DFT results

Zr2SnO5 [P21/c] by r2SCAN => volume of the unit cell (32 atoms) 438.1 Å³